Simulation summary

Mg$_{2}$NaKH$_{2}$F$_{4}$ [Cmmm] was studied in r²SCAN+rVV10, where its unit cell volume equals 237.0 Å³ and its number of formula units Z equals 2. InBF$_{4}$ [I4$_{1}$/amd] was studied in r²SCAN+rVV10, where its unit cell volume (Z = 4) equals 349.9 Å³ and its volume per atom equals 14.58 Å³.